{"formula": "rhombohedral YKS₂", "sg": "R3̄m, #166", "xc": "r²SCAN+rVV10", "shear modulus [GPa]": 32.2, "Young's modulus [GPa]": 79.4, "Poisson ratio": 0.23, "density [g/cm³]": 3.13, "hydrostatic bulk modulus [GPa]": 49.1, "universal anisotropy index": 0.50}
{"formula": "tetragonal AlW₂", "sg": "P4₂/mnm, #136", "xc": "r2SCAN", "shear modulus [GPa]": 132, "Young's modulus [GPa]": 336}
{"formula": "C11H12ClN3O", "sg": "P-1", "xc": "r²SCAN+rVV10", "shear modulus [GPa]": 6.4, "Young's modulus [GPa]": 16.8, "Poisson ratio": 0.32, "density [g/cm³]": 1.53, "hydrostatic bulk modulus [GPa]": 14.2, "universal anisotropy index": 4.6}
{"formula": "hexagonal AlV₄GeC₂", "sg": "P6̄m2, #187", "xc": "r2SCAN", "shear modulus [GPa]": 129, "Young's modulus [GPa]": 317}
{"formula": "orthorhombic Pd₅Ge", "sg": "Cmmm, #65", "xc": "r2SCAN", "shear modulus [GPa]": 33.5, "Young's modulus [GPa]": 94.6, "Poisson ratio": 0.41, "density [g/cm³]": 11.3, "hydrostatic bulk modulus [GPa]": 175, "universal anisotropy index": 5.2}
{"formula": "tetragonal Zn₃CuLa₂Ge₄", "sg": "P4̄m2, #115", "xc": "r2SCAN", "shear modulus [GPa]": 43.8, "Young's modulus [GPa]": 112, "Poisson ratio": 0.28, "density [g/cm³]": 7.11, "hydrostatic bulk modulus [GPa]": 84.8, "universal anisotropy index": 0.21}
{"formula": "orthorhombic GaZn₂AgBa", "sg": "Imm2, #44", "xc": "r2SCAN", "shear modulus [GPa]": 19.3, "Young's modulus [GPa]": 51.5, "Poisson ratio": 0.33, "density [g/cm³]": 6.55, "hydrostatic bulk modulus [GPa]": 51.8, "universal anisotropy index": 1.2}
{"formula": "AlHf₂N MAX phase", "xc": "PBEsol", "shear modulus [GPa]": 116, "Young's modulus [GPa]": 283}